CaLa2Ir (space group R3m), at p = 4 GPa; GGA-PBEsol; lowest optical phonon at the zone centre (negative if imaginary) 68.54 cm⁻¹
Cs3K2LiSb2 (space group R-3m); r²SCAN; lowest optical phonon at the zone centre (negative if imaginary) 33.13 cm⁻¹; mean electronic relative permittivity 5.869; long-wavelength refractive index (mean over directions) 2.422